First-principles data

r²SCAN+rVV10 gives Sr11Cd6Sb12 (space group C2/m) an elastic modulus c44 of 25.6 GPa, an elastic modulus c55 of 23.9 GPa, an elastic modulus c66 of 29.5 GPa, an elastic modulus c15 of 1.7 GPa, an elastic modulus c25 of 1.0 GPa and an elastic modulus c35 of -3.2 GPa.